Calculated properties

When ordered Cd₀.₅Zn₀.₅Se₀.₅S₀.₅ (P3m1, No. 156) is calculated with HSE06 + spin-orbit coupling, the intrinsic a-axis thermopower at 900 K is -482 uV/K and the undoped thermopower at 900 K with ∇T along c is -880 uV/K.
We ran HSE on a lithium substitutional on sodium (8-fold site) in Na₂PtSe₂ (Cmc2₁, No. 36) (1 out of 12) and found that its calculated largest energy gap near the Fermi level is 1.806 eV and its calculated energy gap between occupied and unoccupied states is 1.806 eV.
When La₄Ti₃O₁₂ (R32, No. 155) is calculated with r2SCANh, the magnetic moment per atom is 0.0 μB/atom.
When VNi₄Pt₃ (I4/mmm, No. 139) is calculated with r²SCAN, the average local spin moment of vanadium inside atom-centered spheres is 1.01 μB.
When Sr6LiMgIn4 (C2/m) (-1.5% uniaxial strain along [100]) is calculated with HSE, the calculated E_gap is 0.0 eV.
We ran r²SCAN on RhPd3Si2 (Pmc21) and found that its resistivity–mean free path product along the worst axis is 46.3 ×10⁻¹⁶ Ω m².
When LaYRu2Sn2 (Cm) is calculated with r²SCAN, the resistivity–mean free path product along the worst axis is 64.5 ×10⁻¹⁶ Ω m².
We ran r²SCAN on Mg2RhAu4 (I4/mmm) and found that its plasma frequency is 4.77 eV, its square root of the mean-square Fermi velocity is 7.01 ×10⁵ m/s, its ρλ is 16.1 ×10⁻¹⁶ Ω m², its minimum unscreened plasma frequency is 3.75 eV, its maximum plasma frequency is 5.21 eV and its ρλ product along the best axis is 14.1 ×10⁻¹⁶ Ω m².
When a platinum substitutional on aluminum in AlN (1 out of 36) is calculated with evGW0@r2SCAN, the calculated energy gap between occupied and unoccupied states is 2.360 eV.
We ran r²SCAN on NaIO2F2 (Cmcm) and found that its calculated smallest valence-to-conduction band separation at the same k-point is 5.09 eV and its calculated band gap including spin-orbit coupling is 4.90 eV.
When amorphous (Al₀.₇₇La₀.₂₃)₂O₃ is calculated with r2SCAN+rVV10 (remark: a learned potential made the glass; this method failed its lab check; its conductivities tend to be low), the kAF (T = 600 K) is 1.22 W/m·K.
When the cubic CaO(100)/trirutile MgTa₂O₆(100) heterointerface is calculated with r2SCAN+rVV10 with HSE06 band edges, the VBO (CaO relative to MgTa₂O₆) is 3.61 eV and the CBO (CaO relative to MgTa₂O₆) is 4.48 eV.
When Ir₂Si (Fm-3m, No. 225) is calculated with HSEsol, the compression modulus is 297 GPa.
When Fe2CoIr3 (Cmmm) is calculated with r²SCAN, the spin-spiral stabilization energy relative to the most stable collinear configuration is 0.0 meV per magnetic atom, the spin rotation per unit length along the spiral propagation direction is 0 ° per nm, the deviation from collinearity of the nearest mutually rotated spins in the spin spiral is 0.00 deg and the fractional lowering of the spin-twist energy by competing exchange is 20 %.
We ran r2SCAN+rVV10 on PdSBr (C2/m) (-1.5% biaxial strain in the (001) plane) and found that its E_strained − E_unstrained is 2.937 meV per atom and its average in-plane stress (σxx + σyy)/2 (tensile > 0) is -1.350 GPa.
When AgIn₂AsSe₂ (I-4m2, No. 119) is calculated with r2SCAN+rVV10, the pressure coefficient of the highest-frequency mode is 4.5 cm-1/GPa, the mode Grüneisen parameter γ of the highest optical phonon is 1.12, the minimum phonon Gruneisen parameter with a low-frequency cutoff of 50 cm-1 is 1.12 and the bulk modulus is 56 GPa.